| Crystal | Symmetry | System | Theory | Remark | Result |
|---|---|---|---|---|---|
| Li2Sn(OH)6·2H2O | #14 | - | DFT (r2SCAN) | - | stiffness matrix element C44 21.2 GPa; stiffness matrix element C55 18.0 GPa; stiffness matrix element C66 18.8 GPa; stiffness matrix element C15 7.9 GPa; stiffness matrix element C25 2.2 GPa; stiffness matrix element C35 7.4 GPa |
| Sr4O4Se3 | #6 | - | r2SCAN shifted to the HSE06 gap | - | refractive index at 589 nm for light polarized at 41° to a 2.11; refractive index (589 nm, 23° from c) 2.15; refractive index along the b axis at 589 nm 2.21 |
| BaCaMg | I4mm | - | WC | doubtful: it relaxed to a cell whose proportions differ from the given one's by over 8% | B0 21 GPa |
| Y2MgRh3Ge4 (yttrium magnesium rhodium germanide) | #115 | - | DFT (r2SCAN) | - | average Y Bader charge 1.76 e; average Mg Bader charge 1.57 e; average Rh Bader charge -1.12 e; average Ge Bader charge -0.43 e |
| Nb2IrSi2 (niobium iridium silicide) | #127 | - | DFT (r2SCAN) | - | average atomic basin volume of niobium from Bader analysis 14.1 Å³; average atomic basin volume of iridium from Bader analysis 22.1 Å³; average atomic basin volume of silicon from Bader analysis 12.6 Å³ |
| Mg5AsP7 | #8 | - | PET-OMat-S (machine-learned potential) | - | B0 60 GPa |
| rock-salt barium selenide | - | O at the Se position | r2SCAN+rVV10 with HSE06 band edges | - | emission linewidth at 300 K for electron capture by the +1 charge state 0.43 eV |
| KNiGa2(PO4)3·2H2O | #15 | at 300 kelvin | r2SCAN+U | - | size of cubic forces relative to harmonic forces in per cent for classical thermal motion 14; percentage of κ_lat carried by phonon coherences 37 |
| Ca7TeBr12 | R-3 | - | r2SCAN+rVV10 | - | cell volume per atom 34 Å³/atom |
| ordered Mg0.5Zn0.5Se | #33 | at 300 kelvin | r2SCAN+rVV10 | - | frequency below which phonons contribute 50% of κL 40 1/cm; frequency below which phonons contribute 90% of κL 89 1/cm |
| α-strontium aluminate | - | - | DFT (r2SCAN) | signs depend on the cell's orientation | lattice-mediated part of the Pockels coefficient r22 1.05 pm/V; lattice-mediated part of the Pockels coefficient r32 0.48 pm/V; lattice-mediated part of the Pockels coefficient r52 -0.36 pm/V; lattice-mediated part of the Pockels coefficient r12 0.39 pm/V; lattice-mediated part of the Pockels coefficient r61 -0.29 pm/V; lattice-mediated part of the Pockels coefficient r43 0.01 pm/V |
| Ba3Ac2PuN6 | C2/m | - | DFT (r2SCAN) | - | abs(m_spin) on Pu (SOC) 2.11 Bohr magnetons; net spin magnetic moment including spin–orbit interaction 1.89 μB per formula unit |